Pr2Ni2Sn (space group Immm); r2SCAN; temperature coefficient of resistance (TCR) at 300 K 0.34 % per K; electrical resistivity at 77 K 12 μΩ cm; ρ_wire (8 nm, 300 K, best of three axes) 62 μΩ cm; current-weighted electron mean free path at 300 K 3.9 nm; transport relaxation time τtr (Drude model, 300 K) 8.4 fs; electronic thermal conductivity LσT at 300 K (Wiedemann–Franz) 13 W/(m·K)
Rb2FeI4 (space group P21); r2SCAN+U+rVV10; energy above the hull (EAH) 0.0 meV per atom; mass density 4.06 g/cm³; E_form (SOC) -1.158 eV per atom
ordered Cs1.5K0.5SeO3 (space group P-3m1, No. 164); HSE06; calculated band-gap energy 5.53 eV
WSi2 (110)/ML antimonene; r2SCAN+rVV10 (remark: the sheet didn't stay whole); unrelaxed work of adhesion 1.77 J m-2; sheet-to-surface distance 2.60 Å; WF of the contact 4.27 eV
C-type O3Y2, nitrogen–nitrogen complex (N_O–N_O); r2SCAN (remark: N_O–N_O(+4) may not be converged; the host may rearrange around N_O–N_O(+4)); (+4/+3) defect level above the top of the valence band 0.13 eV
ordered ScAs0.75P0.25 (space group Cmmm, No. 65); r2SCAN; absorptive part of the interband relative permittivity at 0.5 eV 3.4; absorptive part of the interband relative permittivity at 0.75 eV 0.61; absorptive part of the interband relative permittivity at 1 eV 4.1; absorptive part of the interband relative permittivity at 1.25 eV 16; absorptive part of the interband relative permittivity at 1.5 eV 16; absorptive part of the interband relative permittivity at 2 eV 14
Co3V2 (space group I4/mmm, No. 139); SevenNet-l3i5 (machine-learned potential); lowest ω_opt(Γ) (< 0 if imaginary) 107.1 cm^-1
AcH2 (111) (Fm-3m)/GaSe (0001) (P-6m2); r2SCAN+rVV10 (remark: this method failed a lab check: work of separation); ideal work of separation (W_sep) 0.632 J m-2